First-principles data

[r2SCAN] Pt2InAl (Pmmm): bulk resistivity times mean free path along the axis where the product is largest = 18.0 ×10⁻¹⁶ Ω m²
[r2SCAN] AgAl3As2Se2 (P-4m2): relative change in cell parameter a (%) for a relative volume change of 1% = 0.34, percent c-axis strain at 1% volumetric strain = 0.33
[r2SCAN] K2Cd3F8 (R-3m): net spin moment = 0.00 μB/atom
[r2SCAN] Pd2RuF8 (C2/m): T_N = 291 K, magnetic transition temperature (MFA) = 459 K, Weiss temperature = -207 K, energy span of the magnon dispersion = 145 meV, highest magnon speed = 44 km/s, minimum spin-wave velocity = 18 km/s